With PBEsol, we obtain for C15 Ir2Nd a shear modulus of 87 GPa and a Young's modulus of 229 GPa.

Calculations on TaPd9Al2 (space group P4/mmm) with r²SCAN yield a shear modulus of 75.9 GPa, a Young's modulus of 201 GPa, a Poisson ratio of 0.33, a density of 11.2 g/cm³, a hydrostatic bulk modulus of 192 GPa and a universal anisotropy index of 0.88.

Measurements on CuMoO4 (α, P-1) find a bulk modulus of 67 GPa (second-order Birch-Murnaghan fit, B' fixed at 4, high-pressure powder XRD). With r²SCAN, we obtain for CuMoO4 (space group P-1) a shear modulus of 33.5 GPa, a Young's modulus of 88.1 GPa, a Poisson ratio of 0.32, a density of 4.84 g/cm³, a hydrostatic bulk modulus of 50.0 GPa and a universal anisotropy index of 3.5.

With r²SCAN, we obtain for hexagonal Ba-Pt-Ga compound BaPt3Ga2 (space group P6/mmm, hexagonal) a shear modulus of 57 GPa and a Young's modulus of 149 GPa.